First-principles data

Task: estimate the r2SCAN result for LiZr4S8 (lithium zirconium sulfide) (F-43m).
Answer: volume of the conventional unit cell 1174 Å³ and number of formula units Z 4

Task: estimate the r2SCAN result for the Mn-Ru-Pt-Ni compound MnRu2PtNi4 (P4/mmm) (remark: doubtful).
Answer: volume of the conventional unit cell 101.3 Å³ and number of formula units Z 1

Task: estimate the LDA result for δ′-NbN (P63/mmc).
Answer: volume of the conventional unit cell (Z = 2) 42.71 Å³

Q: What does MACE-MPA-0 (machine-learned potential) give for SnGe2Si11C2 (Cm)?
A: The volume of the conventional unit cell is 594.9 Å³, the number of formula units Z is 2 and the volume per atom is 18.59 Å³.

Q: What does r²SCAN+U give for Ag3CoBr2Cl6 (P-1)?
A: The volume of the conventional unit cell (12 atoms) is 296.2 Å³.

Task: estimate the GAM result for MgHg3O4 (magnesium mercury oxide) (P-43m).
Answer: volume of the conventional unit cell (8 atoms) 138.7 Å³

Q: What does PBEsol give for NbO (P4/nmm)?
A: The volume of the conventional unit cell is 45.47 Å³ and the number of atoms in the cell is 4.

Task: estimate the r2SCAN result for the Mg-Ru-Ga compound Mg2Ru2Ga (P4/mbm).
Answer: volume of the conventional unit cell 168.1 Å³ and number of formula units Z 2

Task: estimate the HSE06 result for Y4Ru3Pd (P4/mmm).
Answer: volume of the conventional unit cell 158.3 Å³, number of formula units Z 1 and volume per atom 19.78 Å³

Task: estimate the r2SCAN result for NiPdTe3 (nickel palladium telluride) (Cmc2_1).
Answer: volume of the conventional unit cell (Z = 4) 452.0 Å³

Task: estimate the r²SCAN+rVV10 result for sodium thioarsenite (P2_13).
Answer: volume of the conventional unit cell (28 atoms) 606.5 Å³

Task: estimate the r²SCAN+rVV10 result for Li2SrF4 (lithium strontium fluoride) (I-4).
Answer: volume of the conventional unit cell (14 atoms) 176.5 Å³

Q: What does HSE06 give for LaMoO3 (lanthanum molybdenum oxide) (Pnma)?
A: The volume of the conventional unit cell (Z = 4) is 262.6 Å³.

Q: What does PBEsol give for B33 HfPt (Cmcm)?
A: The volume of the conventional unit cell (8 atoms) is 145.6 Å³.

Q: What does PBEsol give for Cu2CdSiSe3Te (Cm)?
A: The volume of the conventional unit cell (16 atoms) is 372.1 Å³.

Task: estimate the r²SCAN+rVV10 result for CsRb2BaBi4O12 (P4/mmm).
Answer: volume of the conventional unit cell (Z = 1) 309.0 Å³

Q: What does SevenNet-0 (machine-learned potential) give for La4Sb2O3 (P-6m2)?
A: The volume of the conventional unit cell is 227.9 Å³ and the number of formula units Z is 1.

Q: What does PET-OMAD-S (machine-learned potential) give for Sn2PbSi (tin lead silicide) (R3m)?
A: The volume of the conventional unit cell (hexagonal axes) is 768.6 Å³ and the number of atoms in the cell is 24.

Task: estimate the r2SCAN result for the Pt-Cd-Sn compound PtCdSn (P4/nmm).
Answer: volume of the conventional unit cell 131.9 Å³ and number of atoms in the cell 6

Q: What does rVV10 give for Hf2S4Br3Cl (P1)?
A: The volume of the conventional unit cell is 256.5 Å³ and the number of atoms in the cell is 10.

Task: estimate the PBEsol result for Ga2Al10AsP7Sb4 (Cm).
Answer: volume of the conventional unit cell (48 atoms) 1121 Å³

Task: estimate the r2SCAN result for KInSnTe4 (potassium indium tin telluride) (I-4).
Answer: volume of the conventional unit cell (14 atoms) 581.0 Å³

Q: What does PBE give for Zr3V2Ge3 (zirconium vanadium germanide) (P6_3/mcm)?
A: The volume of the conventional unit cell (16 atoms) is 277.8 Å³.

Q: What does r2SCAN give for monoclinic Cr5Te8?
A: The volume of the conventional unit cell is 671.9 Å³ and the number of formula units Z is 2.